DFT results

V3ErO9 in C2/c; r2SCAN+U; calculated density: 3.30 g/cm^3; energy above the convex hull of competing phases: 34 meV per atom
MoCa2O4 in Pbca; r²SCAN; calculated density: 4.35 g/cm^3; energy above the convex hull of competing phases: 67 meV per atom; cohesive energy per atom: 5.77 eV/atom